Calculated properties

With GW (G₀W₀@r2SCAN), we obtain for WSiO₅ [C2/c] a calculated band gap of 4.3 eV. With r2SCAN+U, we obtain for La₃MoO₇ [Pmn2₁] an effective density of valence states at 300 K of 9.9e+19 per cm³, a distance to the next valence band of its spin of 0.00 eV and a distance to the valence top of the other spin of 1.56 eV. Calculations on KLuTe₂ [P6₃/mmc] with HSE06 hybrid DFT yield a calculated band gap of 2.1 eV. Calculations on Ca₂Ni₄ZnSb₃ [P4̄m2] with r2SCAN meta-GGA yield an energy of formation of -0.5 eV per atom. Calculations on NbVS₂Se₂ [P3̄m1] (FM state) with rVV10 yield a net moment of 0.1 μB per atom. With DD-RSH-CAM, we obtain for NdLuSc2O6 [Pmc21] (remark: 4f levels left out) a calculated band gap of 7.7 eV. Calculations on LaAgAs [P6₃/mmc] with r2SCAN meta-GGA yield an energy of formation of -0.9 eV per atom. Calculations on K2MoAs2O9 [P21/c] with r2SCAN meta-GGA yield a bulk modulus of 37 GPa.